Calculated properties

| compound | space group | functional | remark | result |
|---|---|---|---|---|
| C10H12N2 | No. 9 | r2SCAN+rVV10 | - | hole mass (along a) 1.9 m_e; hole mass (along b) 9.5 m_e |
| Zn2La3Ge | No. 123 | HSE06 hybrid DFT | doubtful: it includes the strain energy of another functional's geometry | formation energy -0.47 eV/atom |